Computed values

crystal  space group  case  theory  remark  result
rock salt MgSe  -  Br_Se, in the growth that favours it most  r²SCAN with HSE06 band edges  further charges may be stable  formation energy in the +1 charge state with the Fermi level at the valence band maximum -1.85 eV; formation energy in the 0 charge state with the Fermi level at the valence band maximum 0.79 eV
Ca₂Pd₃Au₃ intermetallic  Pmmm  -  r²SCAN  -  real part of the dielectric function at 633 nm -5.1; ε″(633 nm) 15
iron nickel gallium nitride (FeNi₂GaN)  P4/mmm  -  r²SCAN  -  density of states at the Fermi level 0.20 per eV per atom
Hf6AuGa  Pm-3  -  r²SCAN  -  hafnium 5d density of states at the Fermi energy per eV per hafnium atom 0.98; gold 5d density of states at the Fermi energy per eV per gold atom 0.076; gallium 4s density of states at the Fermi energy per eV per gallium atom 0.019; gallium 4p density of states at the Fermi energy per eV per gallium atom 0.21
Zr₄RhPd intermetallic  P4/mmm  -  r²SCAN  -  volume per atom 19.7 Å^3/atom
barium scandium oxide (Ba₂Sc₂O₅)  P4/mmm  -  r²SCAN  -  electron polaron coupling constant α 2.81; electron-polaron binding energy E_b 165 meV; e⁻ polaron eff. mass 1.3 m0; dimensionless Fröhlich hole–phonon coupling constant 4.46; hole polaron binding energy 257 meV; average longitudinal optical (LO) phonon energy 57 meV
Ba2MgPt3Ge4  P-4m2  -  r²SCAN  -  barium 5d density of states at the Fermi energy per eV per barium atom 0.46; platinum 5d density of states at the Fermi energy per eV per platinum atom 0.33; germanium 4s density of states at the Fermi energy per eV per germanium atom 0.047; germanium 4p density of states at the Fermi energy per eV per germanium atom 0.58
tin cobalt germanide (SnCo₃Ge₂)  P6/mmm  Co_Sn×, 36-atom cell, from the pure elements  GGA-PBEsol  -  formation energy 2.36 eV